Simulation summary

Rb2ZrTe2Se (Cmc21), gap: HSE06, wavelength: 589, thickness: 500 by r2SCAN+rVV10 with independent particles and HSE06's gap, at long wavelengths → long-wave refractive index by independent particles 2.32, long-wave birefringence by independent particles 0.341